DFT results

TaW2S4 (C2/m), at the lattice parameters of VW2S4 by PET-OMat-S (machine-learned potential) -> min. optical phonon freq. at Γ (imag. as negative) 111.1 1/cm
BaCu4S3 (Pnma) by DFT-r2SCAN -> DOS effective mass m_d* of the conduction band 0.59 mₑ, CB effective density of states at 300 K 1.1e+19 cm⁻³, energy difference between the first and second conduction bands 0.26 eV, effective mass (holes) 0.63 mₑ, hole DOS effective mass 0.91 mₑ, N_v at 300 K 2.2e+19 cm⁻³
Tl2CrUCl8 (P-1) by r²SCAN+U+rVV10 -> Cr spin moment magnitude (with SOC) 3.40 Bohr magnetons, U spin moment magnitude (with SOC) 1.77 Bohr magnetons, total spin magnetization with SOC 5.89 μB per formula unit
Pd4CuAgAu2 (P4/mmm) by DFT-r2SCAN -> mean atoms-in-molecules (AIM) charge on Pd -0.04 e, mean atoms-in-molecules (AIM) charge on Cu 0.37 e, mean atoms-in-molecules (AIM) charge on Ag 0.22 e, mean atoms-in-molecules (AIM) charge on Au -0.21 e
PbSn3S4 (Pm), Br dopant on a S site (site 3 of 4), substitution level 1/16 by rVV10 -> theoretical largest eigenvalue gap in the neighborhood of the Fermi level 0.656 eV, theoretical energy of the lowest unoccupied state relative to the highest occupied state 0.000 eV
6R-CaGe2 (R-3m) by DFT-r2SCAN -> density of states at the Fermi energy 0.11 per eV per atom
Y2RuSi2 (P4/mbm) by DFT-PBEsol -> min. optical phonon freq. at Γ (imag. as negative) -53.07 1/cm
Tb4FeGa12 (Im-3m) by DFT-r2SCAN (remark: 4f moments left out) -> volume scaling exponent of the magnetic moment 1.11, B 83.7 GPa
Sr2ZnGe2OS6 (P-421m) by DFT-r2SCAN -> NLO coefficient d_powder 0.52 pm/V, maximum SHG coefficient d for parallel pump and harmonic polarizations 0.71 pm/V, Miller's ratio 0.012 pm/V
CuPdSnS4 (Imma) by DFT-r2SCAN -> occupation n_5p per Sn atom 2.0, occupation n_3p per S atom 4.6, E_F-referenced center of mass of the occupied S 3p partial DOS -4.08 eV
LaSiAl3 (I4mm) by DFT-PBEsol -> ρλ figure of merit for basal-plane transport 16.87 10⁻¹⁶ Ω m², c-axis resistivity–mean free path product 11.20 10⁻¹⁶ Ω m², Poisson's ratio from the Hill-averaged bulk and shear moduli 0.330, longitudinal wave speed c_L in a polycrystal 5.412 km s⁻¹, transverse wave speed c_T in a polycrystalline solid 2.727 km s⁻¹, Debye temperature (elastic) 336.8 K
Sr2Pt4Ga3Sn (P-4m2) by DFT-r2SCAN -> occupation n_5s per Sn atom 1.4, E_F-referenced center of mass of the occupied Sn 5s partial DOS -7.79 eV, occupation n_5p per Sn atom 2.8, E_F-referenced center of mass of the occupied Sn 5p partial DOS -3.48 eV
olivine Mn2GeO4, (100) slab, Mn termination above 2 O by r²SCAN+U -> outward displacement of the outermost Mn atoms relative to the slab centre -0.36 Å
SrBiO3 (P21/c), (001) slab, O termination above 2 Sr, from the bulk band edges by DFT-r2SCAN -> surface ionization energy 3.21 eV
ScCuSeTe (R-3m) by MACE-MPA-0 (machine-learned potential) -> min. optical phonon freq. at Γ (imag. as negative) 31.08 1/cm
AgHg2InS4 (I-42m), p-type carriers by HSE06+SOC -> maximum power factor divided by relaxation time at 300 K 13 ×10¹⁰ W/(m K² s), maximum power factor divided by relaxation time at 600 K 37 ×10¹⁰ W/(m K² s), maximum power factor divided by relaxation time at 900 K 61 ×10¹⁰ W/(m K² s)